| compound | space group | functional | result |
|---|---|---|---|
| Be3C2Ge | P63/mmc | DFT-PBEsol | conventional cell volume (Z = 2) 103.5 Å³; volume per atom 8.628 Å³ |
| β1-Cu3Al | No. 225 | DFT-PBEsol | conventional cell volume 193.7 Å³; number of formula units Z 4 |
| tetragonal W5NbAl2 | No. 115 | optB88-vdW | conventional cell volume (Z = 1) 126.9 Å³; volume per atom 15.87 Å³ |
| rhombohedral AgIn2H7 | No. 166 | DFT (r2SCAN) | conventional cell volume (hexagonal axes, Z = 3) 332.6 Å³ |
| HfZr5N4 | R-3m | DFT (r2SCAN) | conventional cell volume (hexagonal axes) 433.5 Å³; number of atoms in the cell 30; volume per atom 14.45 Å³ |
| Heusler TiPd2In | - | LAK | conventional cell volume 278.6 Å³; number of atoms in the cell 16; volume per atom 17.41 Å³ |
| Mg3CdSe4 | P-43m | r²SCAN+rVV10 | conventional cell volume 212.7 Å³; number of formula units Z 1 |
| triclinic AuGa6Br6Cl5 | No. 1 | rev-vdW-DF2 | conventional cell volume (Z = 1) 518.0 Å³ |
| BaSb2O6 | C2/m | DFT-PBEsol | conventional cell volume 290.8 Å³; number of atoms in the cell 18 |
| Pt3In4 | R-3m | MACE-MPA-0 (machine-learned potential) | conventional cell volume (hexagonal axes) 420.4 Å³; number of formula units Z 3 |
| rhombohedral Tl7InO12 | No. 148 | DFT (r2SCAN) | conventional cell volume (hexagonal axes) 883.2 Å³; number of atoms in the cell 60; volume per atom 14.72 Å³ |
| tetragonal MgScZr2N | No. 123 | PET-MAD-S 1.6 (machine-learned potential) | conventional cell volume 91.02 Å³; number of atoms in the cell 5 |